crystal, method, remark, elastic modulus [GPa], average bond length [Å], formation energy [eV per atom], pressure (p) [GPa]
"a-Si0.589C0.333N0.078:H (10 at.% H, 2.502 g/cc)", r2SCAN+rVV10, a learned potential made the glass, 183.368, 1.985, 0.065, -4.611
amorphous Si56N25C19 at 2.555 g/cm³, r2SCAN+rVV10, a learned potential made the glass, 179.423, 1.945, -0.230, -5.279
"a-Si0.293B0.195C0.512:H (18 at.% H, 1.778 g/cc)", r2SCAN+rVV10, a learned potential made the glass, 115, 1.799, 0.187, -4.2